Computed values

When monoclinic lanthanum disulphide is calculated with r2SCAN, the conventional cell volume (12 atoms) is 280.4 Å³.

We ran r2SCAN on Sc4NiPt3 (space group #229) and found that its unit-cell volume (16 atoms) is 276.3 Å³.

We ran PET-OMat-S (machine-learned potential) on Ba3WO6 (space group C2/m) and found that its unit cell volume (20 atoms) is 354.6 Å³.

We ran PBEsol on Nb6Al2C (space group #139) and found that its unit cell volume (18 atoms) is 290.0 Å³.

When Zr2NiSb (space group #38) is calculated with MACE-MPA-0 (machine-learned potential), the conventional cell volume is 158.1 Å³, the number of formula units Z is 2 and the volume per atom is 19.76 Å³.

We ran rev-vdW-DF2 on LiAuSb (space group #129) and found that its cell volume V is 138.0 Å³ and its number of atoms in the cell is 6.

We ran HSE06 on ordered Pb2CdTe0.5Se2.5 (space group #5) and found that its volume of the conventional unit cell is 677.4 Å³ and its number of atoms in the cell is 24.

When LiBa2Sn6 (space group P-3m1) is calculated with r2SCAN, the volume of the conventional unit cell is 270.5 Å³, the number of atoms in the cell is 9 and the volume per atom is 30.06 Å³.

When HfTe2 (space group P-3m1) is calculated with optB88-vdW, the unit-cell volume (Z = 1) is 94.87 Å³ and the volume per atom is 31.62 Å³.

When yttrium iron garnet (Y3Fe5O12) (space group #230) is calculated with PBE0, the unit cell volume (Z = 8) is 1891 Å³ and the volume per atom is 11.82 Å³.

We ran RPBE on NaAuHg (space group #187) and found that its volume of the unit cell (Z = 1) is 68.31 Å³.

We ran vdW-DF-cx on Li2CaY3S6 (space group #12) and found that its volume of the conventional unit cell (Z = 2) is 492.3 Å³ and its volume per atom is 20.51 Å³.

We ran N12-SX on K4TlInCl6 (space group #12) and found that its cell volume is 776.0 Å³ and its number of formula units Z is 2.

We ran r2SCAN-L on Ba6SbB3S12 (space group #14) and found that its unit cell volume (88 atoms) is 2270 Å³.

When Ag2PbAsI (space group #156) is calculated with PBE, the conventional cell volume (5 atoms) is 144.3 Å³ and the volume per atom is 28.86 Å³.

We ran PBEsol on Au2Cu (space group Pnma) and found that its cell volume V (Z = 4) is 185.6 Å³.

When AlGeS (space group R-3m) is calculated with r2SCAN, the conventional cell volume (hexagonal axes, 18 atoms) is 409.7 Å³ and the volume per atom is 22.76 Å³.

When Be2GeSiN4 (space group Pc) is calculated with HSE06, the cell volume is 139.0 Å³ and the number of formula units Z is 2.

We ran PET-OMat-S (machine-learned potential) on La3Ni4In2 (space group #12) and found that its volume of the unit cell (Z = 2) is 388.1 Å³.

When Zn4SSe3 (space group #215) is calculated with Stillinger-Weber (force field), the unit cell volume is 176.7 Å³ and the number of formula units Z is 1.

We ran PBEsol on SrNi2As2 (space group #139) and found that its cell volume (10 atoms) is 171.3 Å³.

We ran r2SCAN on Pt9LiAg2 (space group P-3m1) and found that its cell volume V is 183.0 Å³ and its number of atoms in the cell is 12.

We ran MACE-MPA-0 (machine-learned potential) on MgYLu2O (space group P4/mmm) and found that its unit-cell volume (5 atoms) is 109.4 Å³ and its volume per atom is 21.87 Å³.

When PtAlGe (space group #216) is calculated with r2SCAN, the cell volume V is 208.1 Å³ and the number of formula units Z is 4.

When kotulskite (PdTe) (space group P63/mmc) is calculated with LDA, the cell volume (Z = 2) is 81.67 Å³.

When AuInO2 (space group R-3m) is calculated with r2SCAN+rVV10, the conventional cell volume (hexagonal axes) is 174.8 Å³, the number of atoms in the cell is 12 and the volume per atom is 14.57 Å³.

We ran PBEsol on Ti9W9Re8Tc6 (space group #225) and found that its cell volume (128 atoms) is 1912 Å³.

We ran OFR2 on CoNi2 (space group #164) and found that its unit cell volume (3 atoms) is 31.26 Å³.

We ran r2SCAN+rVV10 on Zn3Te2S (space group I-4m2) and found that its unit cell volume (Z = 2) is 299.6 Å³ and its volume per atom is 24.97 Å³.

We ran r2SCAN on V6Mo5Ni (space group #71) and found that its cell volume is 334.1 Å³, its number of formula units Z is 2 and its volume per atom is 13.92 Å³.

When RbScSnBr6 (space group P312) is calculated with r2SCAN+SOC, the cell volume (Z = 1) is 346.7 Å³ and the volume per atom is 38.52 Å³.

When chalcopyrite LiInSe2 (space group I-42d) is calculated with r2SCAN, the volume of the conventional unit cell (16 atoms) is 421.2 Å³.